Compound  Space group  System  Functional  Remark  Result
ZnGa  P4/mmm  -  r²SCAN  -  unscreened Drude plasma energy 12.24 eV; minimum Drude plasma frequency over polarization directions 11.55 eV; lowest plasmon frequency 13.45 eV; plasmonic quality factor −ε_1/ε_2 at 633 nm 1.8; total solar absorptance of an opaque surface 10 %; T_lum (film thickness 10 nm) 9 %
MgMnHfSe4  Imma  at a temperature of 300 K  r²SCAN  -  wavenumber below which modes carry 50% of the heat in a polycrystal with 100 nm grains 36 cm^-1; wavenumber below which modes carry 90% of the heat in a polycrystal with 100 nm grains 130 cm^-1
BiAsS3  Pnma  -  HSE06 + spin-orbit coupling  -  undoped electrical conductivity over relaxation time at 900 K 0.0049 ×10¹⁸ per Ω m s
film of TiO2 (100) [P42/mnm] on Ga2O3 (100) [C2/m]  -  -  r²SCAN+rVV10 with HSE06 band edges  -  valence-band offset (TiO2 minus Ga2O3) 0.264 eV; conduction-band offset (TiO2 minus Ga2O3) -0.529 eV
VAu8  I4/mmm  -  r²SCAN  -  minimum vanadium–gold bond distance d_min 2.85 Å; shortest Au–Au distance 2.87 Å
alpha-Al2O3  R-3c  N on O's site next to Zr on Al's site  HSE  -  magnetic moment (q = +2) 0 μ_B; magnetic moment (q = +1) 1 μ_B; magnetic moment (q = 0) 0 μ_B; magnetic moment (q = -1) 1 μ_B; magnetic moment (q = -2) 0 μ_B
NbSbO4  Pna21  small electron polaron  r²SCAN  -  polaron binding energy 0.38 eV; E_c − E_t 0.93 eV; lattice distortion energy 0.55 eV; activation energy for hopping 0.06 eV
strontium yttrium oxide  Pnma  Vac_Y, crystallographic site 4c, frac. coords. [0.08, 0.25, 0.39]  HSE  further charges may be stable  emission bandwidth at 300 K for electron capture by a center of charge -2 0.66 eV